Simulation summary

Q: What does DFT-PBEsol give for Cu2GeTeSe2 in Cmc21?
A: The unit cell volume (Z = 4) is 545.6 Å³.